corundum (aluminum oxide), O-site F adjacent to Al-site Ge (FO–GeAl) | HSE06 (remark: shallow levels aren't counted) | upper limit of the stable charge-state range: 2 e
low quartz (silicon dioxide), Si-site As adjacent to Si-site As (AsSi–AsSi) | HSE06 (remark: shallow levels aren't counted) | upper limit of the stable charge-state range: 2 e
diamond-cubic germanium (#227), substitutional C adjacent to substitutional S (CGe–SGe) | HSE06 (remark: shallow levels aren't counted) | upper limit of the stable charge-state range: 1 e | lowest charge at which the defect is stable: 0 e
cubic cadmium telluride, Cd-site Na adjacent to Te-site P (NaCd–PTe) | HSE06 (remark: the host may rearrange around Na_Cd–P_Te(+2); shallow levels aren't counted) | upper limit of the stable charge-state range: 2 e